Computed values

DFT (r2SCAN) gives Ca5Ir2Zn5 (C2/m) an Ir 5d PDOS per atom integrated over occupied states of 8.8, an occupied Ir 5d band center relative to the Fermi level of -2.13 eV, a Zn 3d PDOS per atom integrated over occupied states of 10 and an occupied Zn 3d band center relative to the Fermi level of -7.34 eV.
r2SCAN's bands fitted to HSE06's (with spin-orbit coupling) gives KTl6In7S14 (R-3) (temperature: 600, bands: hse06, doping: 19) a HSE06+SOC band gap of the bands used (negative for band overlap) of 1.43 eV.
r2SCAN+rVV10 gives Y3O3TeCl (R3m) a computed E_g of 1.05 eV.
r2SCAN+U+rVV10 predicts that CsIn2VCl6 (P21/c) has an on-site magnetic moment m_V of 1.81 μ_B.